Simulation summary

Crystal & Symmetry & Functional & Result \\
\hline
zinc-blende indium nitride & - & GFN1-xTB (tight binding) & cell volume 139.3 Å³; number of formula units Z 4 \\
Ta$_{6}$CN & P$\bar{3}$1c & DFT-r2SCAN & cell volume 238.6 Å³; number of formula units Z 2 \\
ZnInAl$_{3}$ & Cm & DFT-HSE06 & cell volume 196.5 Å³; number of atoms in the cell 10; volume per atom 19.65 Å³ \\
chalcopyrite copper aluminum ditelluride & - & DFT-PBEsol & cell volume (16 atoms) 429.3 Å³ \\
SrAu$_{2}$Zn$_{2}$ & Fmmm & AM05 & cell volume (20 atoms) 418.0 Å³ \\
Ti$_{22}$Ta$_{2}$O$_{49}$ & Pmm2 & r²SCAN+U & cell volume 835.1 Å³; number of atoms in the cell 73 \\
Co$_{5}$Pd & P4/mmm & SevenNet-l3i5 (machine-learned potential) & cell volume (Z = 1) 71.19 Å³; volume per atom 11.87 Å³ \\
lutetium arsenate & P2$_{1}$/c & r²SCAN+D3(BJ) & cell volume 256.1 Å³; number of formula units Z 4 \\